formula, space group, theory, ε′(633 nm), imaginary dielectric function ε2(633 nm)
Ca2Ag3Al5, Ibam, r²SCAN, -7.8, 12
Sr2Ag2Al3, C2/m, r²SCAN, -5.9, 18
Mg3ZrCu4, R-3m, r²SCAN, -7.1, 14
BaZn2In, R3m, r²SCAN, -4.1, 6.3
La2Pt4SnSb3, P-4m2, r²SCAN, 3.6, 18
YNbRu2, P4/mmm, r²SCAN, 12, 28
Ba2PtCu, P21/m, r²SCAN, -0.95, 12
Er2Al, Pnma, r²SCAN, -0.57, 18
MgAg2In, P63/mmc, r²SCAN, 4.1, 31
AgAuZnAl, F-43m, r²SCAN, -10, 26
La2Ir5Ge4, Fmmm, r²SCAN, 0.15, 16
LaYAu2Ge2, P3m1, r²SCAN, -4.0, 30
SrPd2SnSb, P4/nmm, r²SCAN, -8.9, 9.0
VWRhIr, I-4m2, r²SCAN, 10, 41
Sr3Mg7Ag2, R-3m, r²SCAN, -12, 6.3
Ag6SnSb, Pmm2, r²SCAN, -6.1, 31
TaPd5Au2, I4/mmm, r²SCAN, -1.9, 40
Zr2AuGa, P4/mmm, r²SCAN, -0.17, 21
Hf3PN6, Cmc21, r²SCAN, 5.0, 1.4
Ca2Pt4Zn3Ga, P-4m2, r²SCAN, -11, 18
NiGe4, P4/mmm, r2SCAN+rVV10, -8.8, 28
Pd2CuIn, I4/mmm, r²SCAN, -5.8, 14
YScIr2, Cmmm, r²SCAN, -9.1, 9.9
TiCrP, P-62m, r²SCAN, 4.9, 32